Simulation summary

Crystal & Space group & Theory & Remark & Result \\
\hline
Mg2CrNb2O8 & C2/c & r2SCAN+U & - & hull distance 61 meV atom⁻¹; volumetric mass density 4.72 g/cm^3 \\
(C$_{6}$H$_{10}$N$_{2}$)Br$_{2}$ & P-1 & r2SCAN+rVV10 & - & hull distance 145 meV atom⁻¹; cohesive energy (E$_{coh}$) 4.35 eV/atom; volumetric mass density 2.15 g/cm^3 \\
C$_{2}$H$_{6}$F$_{3}$NOSi & P2$_{1}$/c & r2SCAN+rVV10 & - & hull distance 318 meV atom⁻¹; cohesive energy (E$_{coh}$) 4.31 eV/atom; volumetric mass density 1.80 g/cm^3 \\
Ho2Zn(SO4)2(TeO3)2 & P-1 & r2SCAN meta-GGA & 4f levels left out & hull distance 0.0 meV atom⁻¹; volumetric mass density 5.52 g/cm^3; DFT+SOC formation energy -2.083 eV/atom \\